[r²SCAN] hexagonal CrNiAs (P6̄2m, hexagonal): cell volume = 121.3 Å³, number of formula units Z = 3, volume per atom = 13.48 Å³
[r2SCAN+D3(BJ)] orthorhombic ScZr₂As (Cmcm, orthorhombic): volume of the conventional unit cell (Z = 4) = 330.5 Å³, volume per atom = 20.65 Å³
[PBEsol] monoclinic CaZnHf₂O₄F₄ (Cm, monoclinic): unit cell volume = 278.5 Å³, number of formula units Z = 2, volume per atom = 11.60 Å³
[PBEsol] orthorhombic CaMgRh₂C₂ (Fmmm, orthorhombic): conventional cell volume (Z = 8) = 699.6 Å³
[HSE06] tetragonal Mg₃Zn₃Y₄Mn₂ (I4/mmm, tetragonal): unit cell volume (24 atoms) = 543.2 Å³, volume per atom = 22.63 Å³
[r²SCAN] tetragonal ditantalum silicide (I4/mcm, tetragonal): volume of the conventional unit cell (12 atoms) = 192.2 Å³
[r²SCAN] hexagonal La₆Pt₄CuAuIn₆ (P6̄2m, hexagonal): unit cell volume = 433.6 Å³, number of formula units Z = 1, volume per atom = 24.09 Å³
[r2SCAN+rVV10] monoclinic niobium(IV) oxide (P2₁/c, monoclinic): volume of the conventional unit cell = 210.8 Å³, number of atoms in the cell = 18, volume per atom = 11.71 Å³